orthorhombic HoAlGe [#63]; r2SCAN meta-GGA; ω$_{p}$: 4.23 eV; rms Fermi velocity ⟨v_F²⟩^(1/2): 7.22 ×10⁵ m/s; figure of merit ρ$_{0λ}$: 21.0 ×10⁻¹⁶ Ω m²; smallest intraband plasma frequency: 3.46 eV; plasma frequency along the direction where it is highest: 4.81 eV; ρλ along the most favorable axis: 15.3 ×10⁻¹⁶ Ω m²
tetragonal BaAg$_{6}$Sb$_{2}$ [#123]; r2SCAN meta-GGA; ω$_{p}$: 4.32 eV; rms Fermi velocity ⟨v_F²⟩^(1/2): 8.64 ×10⁵ m/s; figure of merit ρ$_{0λ}$: 24.1 ×10⁻¹⁶ Ω m²; smallest intraband plasma frequency: 4.31 eV; plasma frequency along the direction where it is highest: 4.33 eV; ρλ along the most favorable axis: 23.8 ×10⁻¹⁶ Ω m²
monoclinic Pd$_{8}$Si$_{2}$P [#12]; r2SCAN meta-GGA; ω$_{p}$: 4.46 eV; rms Fermi velocity ⟨v_F²⟩^(1/2): 6.15 ×10⁵ m/s; figure of merit ρ$_{0λ}$: 16.1 ×10⁻¹⁶ Ω m²; smallest intraband plasma frequency: 3.29 eV; plasma frequency along the direction where it is highest: 5.41 eV; ρλ along the most favorable axis: 12.0 ×10⁻¹⁶ Ω m²
rhombohedral Ca$_{3}$Mg$_{7}$Al$_{2}$ [#166]; r2SCAN meta-GGA; ω$_{p}$: 3.69 eV; rms Fermi velocity ⟨v_F²⟩^(1/2): 5.14 ×10⁵ m/s; figure of merit ρ$_{0λ}$: 20.0 ×10⁻¹⁶ Ω m²; smallest intraband plasma frequency: 3.28 eV; plasma frequency along the direction where it is highest: 3.87 eV; ρλ along the most favorable axis: 18.7 ×10⁻¹⁶ Ω m²
cubic Au$_{3}$Cd [#221]; r2SCAN meta-GGA; ω$_{p}$: 8.56 eV; rms Fermi velocity ⟨v_F²⟩^(1/2): 13.2 ×10⁵ m/s; figure of merit ρ$_{0λ}$: 9.04 ×10⁻¹⁶ Ω m²
hexagonal CaRh$_{2}$Al$_{9}$ [#191]; r2SCAN meta-GGA; ω$_{p}$: 3.65 eV; rms Fermi velocity ⟨v_F²⟩^(1/2): 8.52 ×10⁵ m/s; figure of merit ρ$_{0λ}$: 32.8 ×10⁻¹⁶ Ω m²; smallest intraband plasma frequency: 3.36 eV; plasma frequency along the direction where it is highest: 4.19 eV; ρλ along the most favorable axis: 26.7 ×10⁻¹⁶ Ω m²
orthorhombic TaZn$_{5}$ [#65]; r2SCAN meta-GGA; ω$_{p}$: 4.94 eV; rms Fermi velocity ⟨v_F²⟩^(1/2): 6.64 ×10⁵ m/s; figure of merit ρ$_{0λ}$: 15.2 ×10⁻¹⁶ Ω m²; smallest intraband plasma frequency: 4.35 eV; plasma frequency along the direction where it is highest: 5.88 eV; ρλ along the most favorable axis: 10.9 ×10⁻¹⁶ Ω m²
tetragonal La$_{12}$MgIn$_{3}$ [#123]; r2SCAN meta-GGA; ω$_{p}$: 2.91 eV; rms Fermi velocity ⟨v_F²⟩^(1/2): 3.08 ×10⁵ m/s; figure of merit ρ$_{0λ}$: 20.3 ×10⁻¹⁶ Ω m²; smallest intraband plasma frequency: 2.65 eV; plasma frequency along the direction where it is highest: 3.03 eV; ρλ along the most favorable axis: 18.4 ×10⁻¹⁶ Ω m²